Compound	Space group	Theory	Remark	Net magnetic moment [μB/formula unit]
MoOsBe4	F-43m	r2SCAN meta-GGA	-	0.00
orthorhombic copper sulfate	Cmcm	r2SCAN+rVV10	-	0.00
tetragonal Ca4Bi2O	I-42d	r2SCAN meta-GGA	-	0.00
HfRhBi	F-43m	r2SCAN meta-GGA	-	0.00
cubic MnAu2Al	Fm-3m	RPBE	-	3.92
monoclinic Li4NiFe3O8	Cm	r2SCAN meta-GGA	-	0.00
orthorhombic Cs2Ni(O2)2	Immm	r2SCAN+U	-	0.00
Bi2Sn2O7	P41212	r2SCAN+rVV10	-	0.00
monoclinic Pt4Se3Br2	C2/c	r2SCAN+rVV10	-	0.00
YbNiC2	Amm2	DFT (PBEsol)	the magnetic order is undecided	0.11
I-copper tungsten selenide	-	r2SCAN+rVV10	-	0.00
triclinic YNbPd2Se5	P1	r2SCAN+rVV10	-	0.00
hexagonal RbTiBr3	P63/mmc	DFT (PBEsol)	other calculations of this phase find no net moment	1.38
Ti3Re2In	P4/mmm	r2SCAN meta-GGA	-	0.00
Ca3MnReS7	I4mm	revPBE	doubtful; another spin order may be lower	3.58
orthorhombic calcium peroxide	Pna21	r2SCAN meta-GGA	-	0.00
rhombohedral InFe3O6	R3	PW91+U	another spin order may be lower	5.0
hexagonal Ca4Mg3H14	P-62m	r2SCAN+rVV10	-	0.00
CrWO2Cl4	C2/m	r2SCAN+U+rVV10	the magnetic order is undecided	4.0
rhombohedral RbNaPb2O3	R32	r2SCAN meta-GGA	-	0.00
trigonal TlAtF6	P3m1	r2SCAN meta-GGA	-	0.00
rhombohedral InSbSi2Te6	R3	r2SCAN+rVV10	-	0.00
monoclinic NaVAs2O7	C2	r2SCAN meta-GGA	another spin order may be lower	2.00
tetragonal YNpSb2	P4/mmm	PBEsol+SOC	another spin order may be lower	3.47